DFT results

Formula & Symmetry & Case & experiment & Method & Remark & Result \\
\hline
Zr2NbAl & P4/mmm & - & - & DFT (r2SCAN) & - & energy above hull 80 meV/atom; cohesive energy 5.57 eV/atom; states at Fermi level 1.07 per eV per atom; unenhanced Sommerfeld coefficient 10.12 mJ/(mol K²); density 6.29 g/cm³ \\
BP & P6$_{3}$mc, No. 186 & - & BP (F-43m): heat capacity = 29.6 J/(mol K) (300 K) & r2SCAN, harmonic, at constant volume & - & harmonic heat capacity at 298 K by r2SCAN 28.8 J/(mol K) \\
strontium aluminum tin oxide Sr$_{3}$Al$_{2}$SnO$_{9}$ & P$\bar{3}$m1, No. 164 & - & - & DFT (r2SCAN) & - & isochoric heat capacity (50 K) 48 J/(mol K); isochoric heat capacity (100 K) 136 J/(mol K); isochoric heat capacity (200 K) 249 J/(mol K); isochoric heat capacity (298 K) 302 J/(mol K); isochoric heat capacity (600 K) 352 J/(mol K); isochoric heat capacity (1000 K) 366 J/(mol K) \\
HfCoGa$_{5}$ intermetallic & P4/mmm, No. 123 & - & - & PBEsol+DMFT & - & electronic heat capacity coefficient γ 6.111 mJ/(mol K²) \\
Y2NiPt2 & Immm & - & - & DFT (r2SCAN) & - & energy above hull 105 meV/atom; cohesive energy 5.83 eV/atom; states at Fermi level 0.80 per eV per atom; unenhanced Sommerfeld coefficient 9.40 mJ/(mol K²); density 10.53 g/cm³; formation energy with spin-orbit coupling -0.975 eV/atom \\
TaFeIr$_{2}$ intermetallic & I$\bar{4}$m2, No. 119 & constrained to the CrFeIr$_{2}$ lattice & - & PBEsol+DMFT & - & electronic heat capacity coefficient γ 12.500 mJ/(mol K²) \\
Mo3Rh & Pm-3n & - & - & PBEsol+DMFT & - & electronic heat capacity coefficient γ 15.068 mJ/(mol K²) \\
barium zirconium arsenide BaZrAs & P4/nmm, No. 129 & - & - & r2SCAN+rVV10 & - & energy above hull 117 meV/atom; cohesive energy 4.77 eV/atom; states at Fermi level 0.42 per eV per atom; unenhanced Sommerfeld coefficient 2.97 mJ/(mol K²); density 5.16 g/cm³ \\
Sc$_{4}$Co$_{2}$NiGa intermetallic & R$\bar{3}$m, No. 166 & - & - & DFT (r2SCAN) & - & energy above hull 18 meV/atom; cohesive energy 4.58 eV/atom; states at Fermi level 0.39 per eV per atom; unenhanced Sommerfeld coefficient 7.44 mJ/(mol K²); density 5.35 g/cm³ \\
VPd$_{3}$ intermetallic & Pm$\bar{3}$m, No. 221 & under uniaxial strain of +4.5% in the [001] direction, other dimensions fixed & - & PBEsol+DMFT & doubtful: differences from other cells or methods may come from unequal k-meshes, smearings or other settings & electronic heat capacity coefficient γ 80.08 mJ/(mol K²) \\
Y$_{3}$Ru$_{2}$Zn$_{4}$ intermetallic & C2/m, No. 12 & - & - & DFT (r2SCAN) & - & energy above hull 80 meV/atom; cohesive energy 3.75 eV/atom; states at Fermi level 0.45 per eV per atom; unenhanced Sommerfeld coefficient 9.54 mJ/(mol K²); density 6.97 g/cm³ \\
Ca$_{5}$Pd$_{2}$Pt intermetallic & I4/mcm, No. 140 & - & - & DFT (r2SCAN) & - & energy above hull 21 meV/atom; cohesive energy 3.71 eV/atom; states at Fermi level 0.54 per eV per atom; unenhanced Sommerfeld coefficient 10.16 mJ/(mol K²); density 4.95 g/cm³; formation energy with spin-orbit coupling -0.658 eV/atom \\